First-principles data

At the r²SCAN level, Al2 Ge1 Sn1 Sr3 in Imm2, orthorhombic shows a unit cell volume (14 atoms) of 422.0 Å³.
According to r2SCAN+rVV10, Au2 K2 S4 Sn1 in P$\bar{1}$, triclinic has a conventional cell volume (Z = 2) of 475.4 Å³.